With HISS, we obtain for scandium(III) telluride (10-10) (space group R-3) (8.1 Å thick layer) a theoretical energy gap of 1.27 eV.
Calculations on Sn vacancy in Ca2TiSnSi2O10 (space group P-1) (in the growth that favours it most) with r²SCAN with HSE06 band edges yield a ΔEf(q = -4) with the Fermi energy at the VBM of 16.46 eV.
With DFT (r2SCAN), we obtain for Y3NbN4 (space group Cmmm) an average volume per atom of 13.3 A^3/atom.
Calculations on MnScSe3 (space group R-3) with hybrid DFT (HSE06) yield a theoretical single-spin-channel band gap of 2.14 eV.
With DFT (r2SCAN), we obtain for Cu–Hf glass (90 at.% Cu and 10 at.% Hf) (remark: a learned potential made the glass; some cells are partly ordered) an electrical resistivity at 300 K from the Kubo-Greenwood formula of 85.0 μΩ-cm.
With DFT (r2SCAN), we obtain for Ag2Au6In (space group C2/m) a reflectivity (450 nm) of 51 %, a reflectivity (550 nm) of 74 %, a reflectivity (633 nm) of 86 % and a reflectivity (650 nm) of 88 %.
Calculations on holes in KLaGeS4 (space group P21) with HSE06 with spin–orbit coupling yield a thermopower at 900 K for a doping level of 1e+18 cm⁻³ of 675 uV/K, a thermopower at 900 K for a doping level of 1e+19 cm⁻³ of 477 uV/K, a thermopower at 900 K for a doping level of 1e+20 cm⁻³ of 279 uV/K and a thermopower at 900 K for a doping level of 1e+21 cm⁻³ of 93 uV/K.
Calculations on C replacing N (C_N) in ordered Ga0.5Al0.5N (space group I-42d) with r²SCAN with HSE06 band edges yield a (0/-) defect level above the top of the valence band of 1.51 eV and a (0/-) defect level below the bottom of the conduction band of 2.72 eV.
Calculations on MnFeRu4Sn2 (space group P4/mmm) with DFT (r2SCAN) yield a formation energy per atom of -0.15 eV per atom.
With DFT (r2SCAN), we obtain for Ag4SeF3 (space group I4/mmm) a mean Bader charge on silver atoms of 0.68 e, a mean Bader charge on selenium atoms of -0.45 e and a mean Bader charge on fluorine atoms of -0.76 e.
Calculations on the (001) surface of C24H22Na2O12P4 (space group P-1) (ending in Na over O) with r²SCAN+rVV10 yield a mean tensile surface stress (τ11 + τ22)/2 of -0.6 N/m.
With DFT (r2SCAN), we obtain for Ba2NiRuO6 (space group P63/mmc) a rigidity modulus of 60 GPa and a tensile modulus of 153 GPa.